DFT results

- Sb2O3 [P212121]: r2SCAN, an upper bound stabilisation energy of the polar phase relative to the non-polar reference 0.0 meV atom⁻¹, polarisation reversal barrier 0.0 meV atom⁻¹